Simulation summary

| formula | space group | method | bulk modulus [GPa] |
|---|---|---|---|
| Cs₂RbBAs₂ | C2/c, monoclinic | r²SCAN+rVV10 | 17 |
| tau-Ni₂₀AlB₁₄ | - | DFT-r2SCAN | 270 |